Calculated properties

Q: What does PBEsol+DMFT give for monoclinic ordered Hf2.5Ti1.5W3 (Pm, no. 6)?
A: The electronic specific heat coefficient Cel/T is 21.714 mJ/(mol K²).

Task: estimate the PBEsol+DMFT result for orthorhombic Cr9CoIr2 (Immm, no. 71).
Answer: electronic specific heat coefficient Cel/T 55.62 mJ/(mol K²)